Simulation summary

Ti₃CS in Cmcm was studied in r2SCAN, where its states at the Fermi level equals 0.43 per eV per atom.

Ca2MgIn3 in Fmmm was studied in r2SCAN, where its states at the Fermi level equals 0.40 per eV per atom.

ScMgPdGa in F-43m was studied in r2SCAN, where its states at the Fermi level equals 0.51 per eV per atom.

Within r2SCAN, Sr5ZnIn2 in Pbam is found to have a states at the Fermi level of 0.23 per eV per atom.

Within r2SCAN, RhZnIn in Cmcm is found to have a states at the Fermi level of 0.45 per eV per atom.

Within r2SCAN, YAlGe in P-6m2 is found to have a states at the Fermi level of 0.16 per eV per atom.

Within r2SCAN, Ta₆Fe₅Ni in Immm is found to have a states at the Fermi level of 0.64 per eV per atom.

Within r2SCAN, SrMg₂Rh in Cmcm is found to have a states at the Fermi level of 0.48 per eV per atom.

Within r2SCAN, YPtSn₂ in Cmcm is found to have a states at the Fermi level of 0.30 per eV per atom.

SrCa₂Pt₂ in P4/mbm was studied in r2SCAN, where its states at the Fermi level equals 0.18 per eV per atom.

Zn4In2Ga5 in P-1 was studied in r2SCAN, where its states at the Fermi level equals 0.32 per eV per atom.

Within r2SCAN, LaPdSiN in P4/nmm is found to have a states at the Fermi level of 0.41 per eV per atom.

Nb2Co in I4/mcm was studied in r2SCAN, where its states at the Fermi level equals 0.83 per eV per atom.

Within r2SCAN, Ti6InBi in Amm2 is found to have a states at the Fermi level of 0.74 per eV per atom.

Within r2SCAN, Au3Zn in Cmce is found to have a states at the Fermi level of 0.19 per eV per atom.

Within r2SCAN, Y10Sn4C3 in I4/mmm is found to have a states at the Fermi level of 0.37 per eV per atom.